Computed values

Mn-Ru-Al compound MnRu₅Al₄ (space group P4/mmm, tetragonal) by LDA → net magnetic moment μ 0.2 Bohr magnetons per atom
cubic AlP(110) deposited on rhombohedral Ba₃Nb₂O₈(0001) by r²SCAN+rVV10 → separation work 0.285 J/m², shortest film–substrate distance 3.34 angstrom, interfacial dipole shift 0.778 eV
Cd₃TeS₂ (space group Fdd2, orthorhombic), V_Cd, Wyckoff site 16b, x = 0.02, y = 0.08, z = 0.51, growth conditions minimizing the defect formation energy by r²SCAN+rVV10 with HSE06 band edges → formation energy with the Fermi level at midgap 1.69 eV
Zr2Pd3In (space group P-3m1) by r²SCAN → plasma frequency 2.46 eV, √⟨v_F²⟩ 2.71 ×10⁵ m/s, ρ0 × λ 24.0 ×10⁻¹⁶ Ω m², ωp,min 2.43 eV, plasma frequency along the direction where it is highest 2.47 eV, figure of merit ρλ along the optimal transport axis 23.8 ×10⁻¹⁶ Ω m²
EuRhGe3 (space group I4mm), (001) surface, ending in Eu over Ge by r²SCAN → work function φ 2.6 eV
MoSTe (space group P6₃/mmc, hexagonal), disordered solid solution by r²SCAN+rVV10 → atomic volume 22 A^3/atom
potassium erbium scandium oxide K₄Er₃ScO₈ (space group R3̄m, rhombohedral), Er_K, crystallographic site 3a located at 0, 0, 0 by r²SCAN with HSE06 band edges (remark: further charges may be stable) → full width at half maximum of the emission band at 300 K for hole capture at charge +1 0.69 eV
Ba-Pd-Ag compound Ba₂PdAg (space group P4/mmm, tetragonal) by r²SCAN → absolute value of the nuclear quadrupole coupling constant of palladium 4.95 MHz, highest nuclear quadrupole resonance frequency of palladium 1.48 MHz, principal EFG component Vzz at the Ag site 1.99 ×10²¹ V/m², quadrupole asymmetry parameter for silver 0.00
Ca-Mg-Pd compound CaMgPd₆ (space group P4/mmm, tetragonal) by r²SCAN → principal EFG component Vzz at the Ca site -0.05 ×10²¹ V/m², quadrupole asymmetry parameter for calcium 0.00, absolute value of the nuclear quadrupole coupling constant of calcium 0.046 MHz, highest nuclear quadrupole resonance frequency of calcium 0.010 MHz, principal EFG component Vzz at the Mg site -0.10 ×10²¹ V/m², quadrupole asymmetry parameter for magnesium 0.00
Pr3AsS5Cl2 (space group Cc), at 300 K by r²SCAN → cutoff frequency for 50% of the phonon heat transport 33 cm⁻¹, cutoff frequency for 90% of the phonon heat transport 92 cm⁻¹
Cs2Mn(SeO4)2·6H2O (space group P21/c) by r²SCAN+U → m(Mn) 4.29 Bohr magnetons
Sr-Mg-Ag-Ga compound SrMgAg₂Ga₂ (space group P3̄m1, trigonal) by SCAN → calculated bandgap energy 0.0 eV
PdGeTe (space group Pca2₁, orthorhombic) by HSE06 → calculated SOC-corrected band gap 0.00 eV
NbPdTe2 (space group P21/c) by r²SCAN+rVV10 → formation energy per atom -0.5 eV per atom
lead aluminum oxide PbAl₄O₇ (space group C2/c, monoclinic) by r²SCAN → atomic volume 13 A^3/atom
Ba₂Mg₂Sb₂O (space group P6₃/mmc, hexagonal) by r²SCAN → lowest zone-centre optic mode frequency (negative when imaginary) 36.45 cm⁻¹, average lattice thermal conductivity at 300 K 3.480 W/m·K, in-plane (⊥ c) lattice thermal conductivity at 300 K 3.815 W/m·K, lattice thermal conductivity in the c direction at 300 K 2.810 W/m·K, Tr(κL)/3 at 300 K with zero isotopic mass variance 3.532 W/m·K